r2SCAN meta-GGA predicts that MnNi14Ir (No. 38) has an avg. Bader vol. (Mn) of 9.5 Å^3, an avg. Bader vol. (Ni) of 10.8 Å^3 and an avg. Bader vol. (Ir) of 16.1 Å^3.
r2SCAN meta-GGA predicts that Mg3In4Sn (C2/m) has an avg. Bader vol. (Mg) of 8.4 Å^3, an avg. Bader vol. (In) of 31.2 Å^3 and an avg. Bader vol. (Sn) of 40.2 Å^3.
r2SCAN meta-GGA gives Mg2Ni3IrSi4 (No. 115) an avg. Bader vol. (Mg) of 5.9 Å^3, an avg. Bader vol. (Ni) of 15.7 Å^3, an avg. Bader vol. (Ir) of 23.8 Å^3 and an avg. Bader vol. (Si) of 14.4 Å^3.
r2SCAN meta-GGA gives Ba2Au (No. 61) an avg. Bader vol. (Ba) of 39.9 Å^3 and an avg. Bader vol. (Au) of 53.1 Å^3.
r²SCAN+U predicts that NaTiF4 (No. 60) has an avg. Bader vol. (Na) of 8.3 Å^3, an avg. Bader vol. (Ti) of 8.1 Å^3 and an avg. Bader vol. (F) of 15.7 Å^3.
r²SCAN+U predicts that LiSr3FeO6 (No. 167) has an avg. Bader vol. (Li) of 3.3 Å^3, an avg. Bader vol. (Sr) of 15.9 Å^3, an avg. Bader vol. (Fe) of 6.3 Å^3 and an avg. Bader vol. (O) of 14.1 Å^3.
r²SCAN+rVV10 predicts that C13H9Cl2N5O2S (No. 2) has an avg. Bader vol. (C) of 10.4 Å^3, an avg. Bader vol. (H) of 5.6 Å^3, an avg. Bader vol. (O) of 17.4 Å^3, an avg. Bader vol. (N) of 13.3 Å^3, an avg. Bader vol. (S) of 5.6 Å^3 and an avg. Bader vol. (Cl) of 28.3 Å^3.
r2SCAN meta-GGA predicts that ZrPt3 (P63/mmc) has an avg. Bader vol. (Zr) of 11.6 Å^3 and an avg. Bader vol. (Pt) of 17.9 Å^3.
r2SCAN meta-GGA predicts that ordered Hf0.25Ti0.75C (No. 221) has an avg. Bader vol. (Hf) of 10.3 Å^3, an avg. Bader vol. (Ti) of 8.1 Å^3 and an avg. Bader vol. (C) of 12.9 Å^3.
r2SCAN meta-GGA predicts that Ca3B2N4 (Pnnm) has an avg. Bader vol. (Ca) of 12.6 Å^3, an avg. Bader vol. (B) of 3.5 Å^3 and an avg. Bader vol. (N) of 21.1 Å^3.
r2SCAN meta-GGA gives AgRuF7 (No. 14) an avg. Bader vol. (Ag) of 15.6 Å^3, an avg. Bader vol. (Ru) of 9.4 Å^3 and an avg. Bader vol. (F) of 14.5 Å^3.
r²SCAN+rVV10 gives CsNaZrTe3 (Cmcm) an avg. Bader vol. (Cs) of 45.2 Å^3, an avg. Bader vol. (Na) of 10.2 Å^3, an avg. Bader vol. (Zr) of 16.7 Å^3 and an avg. Bader vol. (Te) of 56.0 Å^3.
r2SCAN meta-GGA gives TiCu2Si2 (No. 139) an avg. Bader vol. (Ti) of 11.0 Å^3, an avg. Bader vol. (Cu) of 12.3 Å^3 and an avg. Bader vol. (Si) of 15.7 Å^3.
r²SCAN+rVV10 gives K2CaInSb2 (No. 72) an avg. Bader vol. (K) of 25.5 Å^3, an avg. Bader vol. (Ca) of 16.3 Å^3, an avg. Bader vol. (In) of 29.7 Å^3 and an avg. Bader vol. (Sb) of 59.1 Å^3.
r2SCAN meta-GGA gives Y3Ag4Al4 (Immm) an avg. Bader vol. (Y) of 16.6 Å^3, an avg. Bader vol. (Ag) of 26.3 Å^3 and an avg. Bader vol. (Al) of 18.2 Å^3.
r2SCAN meta-GGA predicts that ZrTi2S (No. 62) has an avg. Bader vol. (Zr) of 17.6 Å^3, an avg. Bader vol. (Ti) of 14.3 Å^3 and an avg. Bader vol. (S) of 19.4 Å^3.